DFT results

Sn2S3Se in Ima2 was studied in DFT-PBEsol, where its unit-cell volume equals 574.6 Å³ and its number of atoms in the cell equals 24.
Within DFT-r2SCAN, Fe4Ni3 in I4/mmm, #139 is found to have a unit-cell volume (14 atoms) of 157.6 Å³ and a volume per atom of 11.26 Å³.
Within DFT-HSE06, BeZnGe2Sb4 in I-42m is found to have a unit-cell volume of 428.8 Å³ and a number of atoms in the cell of 16.
PbPd(CN)4 in P2/c was studied in r2SCAN+rVV10, where its unit-cell volume (Z = 2) equals 350.8 Å³ and its volume per atom equals 17.54 Å³.
barium bismuth oxide in Pm-3m, #221 was studied in MACE-MPA-0 (machine-learned potential), where its unit-cell volume (5 atoms) equals 86.56 Å³.
molybdenum was studied in WC, where its unit-cell volume equals 30.78 Å³ and its number of atoms in the cell equals 2.
LiC6 in P6/mmm was studied in DFT-PBEsol, where its unit-cell volume equals 58.70 Å³, its number of atoms in the cell equals 7 and its volume per atom equals 8.386 Å³.
Within DFT-r2SCAN, Nb3ReOs2 in P-3m1 is found to have a unit-cell volume (6 atoms) of 96.36 Å³.